Computed values

AlMnF5 (Immm); r2SCAN+U; total magnetic moment per formula unit: 0.00 μB
Os3B4 (P63/mmc); DFT (r2SCAN); magnetic moment: 0.00 μB/formula unit
AuCr2Se4 (Fd-3m); WC; magnetic moment per formula unit: 5.30 μB
CrCl (P4/nmm); r2SCAN+U; magnetic moment: 0.00 μB per formula unit
RbMnGeO4 (Pna21); PBE+U; total spin moment: 0.00 μB per formula unit
K7Na8MoC16 (Pm); DFT (r2SCAN) (remark: the magnetic order is undecided); net moment per formula unit: 1.00 μB
GaInMgO4 (R3m); DFT (r2SCAN); net moment: 0.00 μB/formula unit
Eu2IrZn3 (P63/mmc); PBE+U (remark: another spin order may be lower); total spin moment: 14.33 μB per formula unit